## RbO₃I in R3m, no. 160
GGA-PBEsol results
unit cell volume (hexagonal axes, 15 atoms): 267.9 Å³

## Hg₃BeTe₄ in I4̄2m, no. 121
PET-OMAD-S (machine-learned potential) results
unit cell volume (16 atoms): 493.5 Å³

## indium bismuthide in C2/m, no. 12
r²SCAN results
unit cell volume (Z = 2): 119.6 Å³

## Zn₃S₂Se in P4̄m2, no. 115
Stillinger-Weber (force field) results
unit cell volume: 249.8 Å³
number of formula units Z: 2

## SnFeAg₂SeS₃ in Pmn2₁, no. 31
GGA-PBEsol results
remark: not the ground state
unit cell volume: 363.1 Å³
number of atoms in the cell: 16
volume per atom: 22.69 Å³

## Sr2MnSbO6 in I4/m
r²SCAN results
unit cell volume: 249.0 Å³
number of atoms in the cell: 20
volume per atom: 12.45 Å³

## Al₂TaTi in P2/m, no. 10
BLYP results
unit cell volume (4 atoms): 70.85 Å³
volume per atom: 17.71 Å³

## Hg₂SeTe in P3m1, no. 156
revTPSS results
unit cell volume: 131.3 Å³
number of formula units Z: 1
volume per atom: 32.82 Å³

## ordered Si₀.₅Ge₀.₅ in Imm2, no. 44
r²SCAN results
unit cell volume: 180.3 Å³
number of atoms in the cell: 8

## NbSSe in R3m, no. 160
PBE+D3(BJ) results
unit cell volume (hexagonal axes, Z = 3): 177.9 Å³

## Ga₂AgRh₃ in P4/mmm, no. 123
r2SCAN+SOC results
unit cell volume (Z = 1): 85.41 Å³
volume per atom: 14.24 Å³

## TiLaLiO₄ in P4/nmm, no. 129
N12 results
unit cell volume (Z = 2): 168.6 Å³

## NiNbTa in Ima2, no. 46
SevenNet-0 (machine-learned potential) results
unit cell volume: 190.2 Å³
number of atoms in the cell: 12

## AlCuHf₂ in P4/mmm, no. 123
r²SCAN results
unit cell volume: 69.92 Å³
number of formula units Z: 1

## indium(III) arsenide in Cmcm, no. 63
GGA-PBEsol results
unit cell volume (24 atoms): 557.2 Å³
volume per atom: 23.22 Å³

## K4Pd2SO5 in Cm
GGA-PBEsol results
unit cell volume: 365.0 Å³
number of atoms in the cell: 24
volume per atom: 15.21 Å³

## PtCu₂Ni in F4̄3m, no. 216
GGA-PBEsol results
unit cell volume: 194.9 Å³
number of formula units Z: 4

## AlAuO₂ in I4̄m2, no. 119
vdW-DF-cx results
unit cell volume (Z = 2): 109.8 Å³

## phosphorus in P3̄m1, no. 164
r2SCAN+rVV10 results
unit cell volume: 43.14 Å³
number of atoms in the cell: 2
volume per atom: 21.57 Å³

## tricopper silicide in I4/mmm, no. 139
vdW-DF-cx results
unit cell volume: 93.44 Å³
number of formula units Z: 2

## AlGa₅InSb₇ in R3m, no. 160
r2SCAN0+SOC results
unit cell volume (hexagonal axes, Z = 3): 1227 Å³

## Y₂SeCl₂ in R3̄m, no. 166
r2SCAN+rVV10 results
unit cell volume (hexagonal axes): 376.2 Å³
number of formula units Z: 3

## gallium(III) nitride
GGA-PBEsol results
unit cell volume: 45.49 Å³
number of atoms in the cell: 4

## GeC₃ in P4̄m2, no. 115
PET-OMAD-S (machine-learned potential) results
unit cell volume: 34.10 Å³
number of formula units Z: 1